LDA predicts that monoclinic Zr<sub>5</sub>V (space group C2/m, monoclinic) has a unit cell volume of 239.1 Å³ and a number of atoms in the cell of 12.

r²SCAN predicts that antiperovskite Fe3RhN (space group Pm-3m) has a unit cell volume (5 atoms) of 56.50 Å³.

PET-OMat-S (machine-learned potential) predicts that rhombohedral MnZn<sub>4</sub>Se<sub>5</sub> (space group R3m, rhombohedral) has a unit-cell volume (hexagonal axes, Z = 3) of 721.7 Å³.

r²SCAN+rVV10 gives orthorhombic Li<sub>3</sub>AgS<sub>2</sub> (space group Ibam, orthorhombic) a cell volume V (24 atoms) of 407.5 Å³.

GFN1-xTB (tight binding) predicts that orthorhombic Ga<sub>3</sub>Al<sub>3</sub>P<sub>5</sub>As (space group Pmm2, orthorhombic) has a cell volume V of 264.0 Å³ and a number of atoms in the cell of 12.

PBEsol predicts that monoclinic Pt<sub>2</sub>Pd<sub>2</sub>Fe<sub>5</sub> (space group C2/m, monoclinic) has a volume of the conventional unit cell of 235.7 Å³ and a number of formula units Z of 2.

r²SCAN gives monoclinic Au<sub>2</sub>GeP<sub>2</sub> (space group C2/m, monoclinic) a unit cell volume of 388.0 Å³, a number of formula units Z of 4 and a volume per atom of 19.40 Å³.

r²SCAN+D4+SOC gives monoclinic C<sub>2</sub>H<sub>6</sub>Cd (space group P2<sub>1</sub>/c, monoclinic) a conventional cell volume (36 atoms) of 364.9 Å³.

PBEsol predicts that gamma-ZrH has a conventional cell volume of 50.79 Å³ and a number of formula units Z of 2.

optB88-vdW predicts that tetragonal Ti<sub>2</sub>WAl (space group P4/mmm, tetragonal) has a unit cell volume of 64.84 Å³ and a number of atoms in the cell of 4.

r²SCAN predicts that cubic YPdAu<sub>4</sub> (space group F-43m, cubic) has a unit cell volume (24 atoms) of 457.9 Å³.

r²SCAN predicts that monoclinic Ba<sub>2</sub>TeO<sub>5</sub> (space group C2/c, monoclinic) has a cell volume V (32 atoms) of 511.0 Å³ and a volume per atom of 15.97 Å³.